r2SCAN gives BiIn₂RuO₈ (Cmmm) a 11 component of the elastic stiffness tensor in Voigt notation of 377 GPa, a 12 component of the elastic stiffness tensor in Voigt notation of 30.3 GPa, a 13 component of the elastic stiffness tensor in Voigt notation of 133 GPa, a 22 component of the elastic stiffness tensor in Voigt notation of 282 GPa, a 23 component of the elastic stiffness tensor in Voigt notation of 123 GPa and a 33 component of the elastic stiffness tensor in Voigt notation of 374 GPa.
LAK predicts that FePS₃ (C2/m) (remark: in its own antiferromagnetic order) has a net magnetic moment μ of 0.00 μ_B/atom.
r2SCAN+rVV10 predicts that BaTeF (C2/m) has a Ba-projected ⟨ωph⟩ of 93 cm^-1, a Te-projected ⟨ωph⟩ of 93 cm^-1 and a F-projected ⟨ωph⟩ of 204 cm^-1.
r2SCAN gives YbNi₂B₂C (101) (I4/mmm) (top layer a half-occupied layer of Yb, then Ni) a vacuum work function of 2.65 eV.
r2SCAN with HSE06 band edges predicts that interstitial hydrogen (Hᵢ) in CaB₂C₂ (I4/mcm) has a (+/0) level relative to the valence band maximum of 0.97 eV and a donor ionization energy (+/0) of 0.03 eV.
r2SCAN+U predicts that Sr4CoSbO8 (Cmmm) has a Néel transition temperature of 33 K, a T_ord (mean field) of 78 K, a Curie–Weiss temperature of -73 K, a bandwidth of the spin-wave dispersion of 11 meV and a maximum magnon velocity of 6.2 km s⁻¹.
r2SCAN predicts that Rh3In4 (R-3m) has a maximum ρλ over the transport axes of 21.9 ×10⁻¹⁶ Ω m².
GW (G0W0@r2SCAN) gives Sc₆IrO₁₂ (R3̄) a theoretical energy band gap of 1.88 eV.
r2SCAN gives Hf4VIr3 (I4/mmm) a PDOS(EF) of hafnium 5d orbitals per eV per atom of Hf of 0.44, a PDOS(EF) of vanadium 3d orbitals per eV per atom of V of 1.25 and a PDOS(EF) of iridium 5d orbitals per eV per atom of Ir of 0.36.
r2SCAN+rVV10 with HSE06 band edges predicts that monoclinic Bi₂In₄S₉ (001)/trigonal BaMg₂P₂ (0001) has a VBO (Bi₂In₄S₉ − BaMg₂P₂) of -1.65 eV and a CBO (Bi₂In₄S₉ − BaMg₂P₂) of -1.11 eV.
HSE06 + spin-orbit coupling gives ordered Cd₀.₅Zn₀.₅Te (P4̄m2) a thermopower of the undoped material at 900 K assuming DOS-proportional scattering of -852 uV/K.
r2SCAN predicts that MnPd₉Pt₂ (P4/mmm) has a shear modulus of elasticity of 63.0 GPa, a modulus of elasticity of 170 GPa, a Poisson's ratio (μ) of 0.35, a mass density of 13 g cm⁻³, a bulk modulus −V(∂P/∂V) of 189 GPa and an elastic anisotropy index Aᵁ of 0.90.